Calculated properties

Crystal  Symmetry  Functional  Remark  Longitudinal speed of sound [km/s]  Sound velocity vT (shear mode) [km/s]  Mean acoustic wave velocity [km/s]  Debye temperature [K]  Minimum phonon thermal conductivity [W/(m·K)]
Ga₂CrTe₄  #164  r²SCAN+rVV10  metallic, and in good metals electrons carry most of the heat  2.91  1.44  1.61  155  0.34
Y₄Cu₂AuSb₈  #121  r²SCAN  metallic, and in good metals electrons carry most of the heat  3.84  1.93  2.16  222  0.51